Within r²SCAN with spin–orbit coupling, p-type conduction in Li₂CaHfF₈ in I-4 (remark: The holes are so heavy that they may hop rather than move in bands, which the calculation assumes) is found to have a thermopower S with 1e+18 carriers/cm³ at 900 K of 902 μV K⁻¹, a thermopower S with 1e+19 carriers/cm³ at 900 K of 703 μV K⁻¹, a thermopower S with 1e+20 carriers/cm³ at 900 K of 505 μV K⁻¹ and a thermopower S with 1e+21 carriers/cm³ at 900 K of 305 μV K⁻¹.
ScTaAl₄ in F-43m was studied in r²SCAN, where its absorption cross section per unit volume of a small sphere in water from 400 to 700 nm equals 10 μm²/μm³ and its absorption cross section per unit volume of a small sphere in water from 700 to 1350 nm equals 2.9 μm²/μm³.
A Ce vacancy in cubic CeO₂ was studied in HSE, where its (3+/4+) thermodynamic transition level above the valence band edge equals 0.84 eV, its (3+/4+) thermodynamic transition level below the conduction band edge equals 2.67 eV, its (+/3+) thermodynamic transition level above the valence band edge equals 1.43 eV, its (+/3+) thermodynamic transition level below the conduction band edge equals 2.08 eV and its (-/+) thermodynamic transition level below the conduction band edge equals 1.94 eV.
Within r²SCAN+rVV10, CsVS₂ in C2/c is found to have a mean Bader effective charge QB of Cs of 0.82 e, a mean Bader effective charge QB of V of 1.36 e and a mean Bader effective charge QB of S of -1.09 e.
Within r²SCAN, MgIn₃Sn in P2₁/c is found to have a mean Bader effective charge QB of Mg of 1.47 e, a mean Bader effective charge QB of In of -0.23 e and a mean Bader effective charge QB of Sn of -0.77 e.
CoFeSe₄ in P2/m was studied in r²SCAN+rVV10 (remark: metallic, and in good metals electrons carry most of the heat), where its K/G equals 2.34, its longitudinal elastic wave velocity (vl) equals 3.53 km/s, its shear sound velocity equals 1.85 km/s, its mean sound speed equals 2.06 km/s, its θ_Debye equals 232 K and its κ_min equals 0.57 W/m-K.
Pr₂WN₄ in Fddd was studied in r²SCAN, where its distance between the nearest tungsten and nitrogen atoms equals 1.87 Å and its distance between the nearest praseodymium and nitrogen atoms equals 2.47 Å.
Within r²SCAN+DMFT at 600 K with a fixed double counting, paramagnetic, with an assumed rate for phonons, V3Co20B6 in Fm-3m is found to have a ρ_DMFT(600 K) of 94 μΩ-cm.